First-principles data

| Crystal | Space group | Method | Energy above hull [meV/atom] | Cohesive energy [eV/atom] | States at Fermi level [per eV per atom] | Unenhanced Sommerfeld coefficient [mJ/(mol K²)] | Density [g/cm³] |
|---|---|---|---|---|---|---|---|
| P2Se3SiY6 | C2/m | r2SCAN | 1 | 5.53 | 0.30 | 8.4 | 4.98 |
| AgS4V2 | C2/m | r2SCAN | 21 | 4.34 | 0.37 | 6.16 | 4.40 |